First-principles data

tetragonal sodium lanthanum oxide (I4$_1$/amd, No. 141), ion: Na, by: vacancy, directions: 1 by r²SCAN (on a learned potential's structures, which DFT didn't relax again where its forces were small, with any size correction from that potential's own relaxations) => activation energy for sodium vacancy hopping 0.66 eV
cubic sodium tungstate (Fd$\bar{3}$m, No. 227), ion: Na, by: vacancy, directions: 1 by r²SCAN (on a learned potential's structures, which DFT didn't relax again where its forces were small, with any size correction from that potential's own relaxations) => activation energy for sodium vacancy hopping 0.56 eV